First-principles data

MgCdSe2 in Cm, holes
functional: HSE06 + spin-orbit coupling
Seebeck coefficient at 600 K (doping 1e+18 per cm³): 642 μV/K
Seebeck coefficient at 600 K (doping 1e+19 per cm³): 444 μV/K
Seebeck coefficient at 600 K (doping 1e+20 per cm³): 254 μV/K
Seebeck coefficient at 600 K (doping 1e+21 per cm³): 97 μV/K

strontium orthoborate in C2/m
functional: r2SCAN shifted to the HSE06 gap
refractive index at long wavelengths: 1.71
electronic permittivity: 2.91
refractive index at 589 nm: 1.72
birefringence at long wavelengths: 0.061
birefringence at 589 nm: 0.063
Abbe number: 60

ordered PbZr$_{0.5}$Ti$_{0.5}$O$_3$ in Cm
functional: r2SCAN meta-GGA
largest harvesting figure: 85.0 GPa

MnFe2Ge2 in Pmma, (100) surface, ending in FeGe2 over MnFe and, on the other side, ending in MnFe over FeGe2
functional: r2SCAN meta-GGA
mean surface energy: 1.59 J/m²
mean tensile surface stress averaged over directions: 0.6 N/m

SbF3 in Ama2
functional: MACE-MPA-0+D3(BJ) (machine-learned potential)
remark: without LO-TO splitting
top optical phonon: 551 cm⁻¹

Cs$_3$NbH$_8$ in Cm
functional: r2SCAN meta-GGA
energy above hull: 0.0 meV/atom
cohesive energy: 2.52 eV/atom
density: 3.75 g/cm³

ordered AuAlS$_{0.5}$Se$_{1.5}$ in C2
functional: SOGGA11
remark: doubtful: it relaxed to a cell whose proportions differ from the given one's by over 8%
lowest optical phonon at the zone centre (negative if imaginary): 49.16 cm⁻¹
mean electronic relative permittivity: 5.149
long-wavelength refractive index (mean over directions): 2.269

BaMg$_2$Bi$_2$ (0001) [P$\bar{3}$m1]/Mg$_2$V$_2$O$_7$ (001) [P$\bar{1}$] stack
functional: r2SCAN+rVV10
work of separation: 0.77 J/m²
shortest distance across: 2.00 Å
interface dipole: -0.40 eV

magnesium imide in P6/m
functional: r2SCAN meta-GGA
rms displacement at 298 K (Mg, c): 0.092 Å
rms displacement at 298 K (Mg, perpendicular to c): 0.108 Å
rms displacement at 298 K (N, c): 0.096 Å
rms displacement at 298 K (N, perpendicular to c): 0.102 Å
rms displacement at 298 K (H, c): 0.282 Å
rms displacement at 298 K (H, perpendicular to c): 0.167 Å

B2 ScCd in Pm$\bar{3}$m
functional: phonons alone in r2SCAN, at 300 K
mean free path of electrons at 300 K in r2SCAN, with any correction for spin-orbit coupling: 6.7 nm
phonon-limited resistivity at 300 K: 18.29 μΩ cm

PtCu$_3$ in I4/mmm
functional: r2SCAN meta-GGA
interband ε2 (0.5 eV): 78
interband ε2 (0.75 eV): 54
interband ε2 (1 eV): 40
interband ε2 (1.25 eV): 37
interband ε2 (1.5 eV): 26
interband ε2 (2 eV): 18

RbPdAlF6 in Pnma
functional: r2SCAN meta-GGA
highest mode slope: 4.0 cm-1/GPa
highest mode Gruneisen parameter: 0.23
least Gruneisen parameter of modes from 50 cm-1: -0.2
bulk modulus: 39 GPa